DFT results

La2SnBr8 [C2/m] by r2SCAN+rVV10 shifted to the HSE06 gap => onset of direct absorption at 1 per μm 3.43 eV, calculated onset above band gap 0.23 eV, onset of direct absorption at 10 per μm 3.61 eV, direct absorption at 589 nm 0.00 per μm, efficiency of an ideal solar cell 0.5 μm thick by direct absorption 1.5 %
ZnHf(SO4)3 [R3c] by r2SCAN shifted to the HSE06 gap => onset of direct absorption at 1 per μm 6.74 eV, calculated onset above band gap 0.05 eV, onset of direct absorption at 10 per μm 7.04 eV, direct absorption at 589 nm 0.00 per μm, efficiency of an ideal solar cell 0.5 μm thick by direct absorption 0.0 %
Ba2CaTc2N6 [C2/m] by r2SCAN shifted to the HSE06 gap => onset of direct absorption at 1 per μm 2.89 eV, calculated onset above band gap 0.21 eV, onset of direct absorption at 10 per μm 3.50 eV, direct absorption at 589 nm 0.00 per μm, efficiency of an ideal solar cell 0.5 μm thick by direct absorption 5.4 %
C3H3N3S3 [P-1] by r2SCAN+rVV10 shifted to the HSE06 gap => onset of direct absorption at 1 per μm 3.14 eV, calculated onset above band gap 0.14 eV, onset of direct absorption at 10 per μm 3.55 eV, direct absorption at 589 nm 0.00 per μm, efficiency of an ideal solar cell 0.5 μm thick by direct absorption 3.0 %
AgZnPS4 [I-4] by r2SCAN shifted to the HSE06 gap => onset of direct absorption at 1 per μm 3.76 eV, calculated onset above band gap 0.20 eV, onset of direct absorption at 10 per μm 4.24 eV, direct absorption at 589 nm 0.00 per μm, efficiency of an ideal solar cell 0.5 μm thick by direct absorption 0.4 %
KNaPb2F6 [P21/c] by r2SCAN shifted to the HSE06 gap => onset of direct absorption at 1 per μm 5.92 eV, calculated onset above band gap 0.97 eV, onset of direct absorption at 10 per μm 6.08 eV, direct absorption at 589 nm 0.00 per μm, efficiency of an ideal solar cell 0.5 μm thick by direct absorption 0.0 %
K3BiO4 [P-1] by r2SCAN shifted to the HSE06 gap => onset of direct absorption at 1 per μm 3.13 eV, calculated onset above band gap 0.21 eV, onset of direct absorption at 10 per μm 3.70 eV, direct absorption at 589 nm 0.00 per μm, efficiency of an ideal solar cell 0.5 μm thick by direct absorption 3.7 %